formula & space group & method & net moment [μB/formula unit] \\
\hline
silver metaantimonate (AgSbO$_3$) & Pnn2 & r2SCAN & 0.00 \\
NaNpCO5 & Pmn21 & PBEsol & 2.0 \\